First-principles data

crystal & space group & functional & intraband plasma frequency Ω$_{p}$ [eV] & root-mean-square Fermi velocity [×10⁶ m/s] & spin-summed density of states at the Fermi energy [per eV per atom] & electron–phonon coupling constant λ & λ$_{tr}$ & phonon energy at 50% of the integrated transport EPC strength λ$_{tr}$ [meV] \\
\hline
BaPdSn$_{3}$ & #107 & DFT-r2SCAN & 4.6 & 0.81 & 0.34 & 0.36 & 0.36 & 10 \\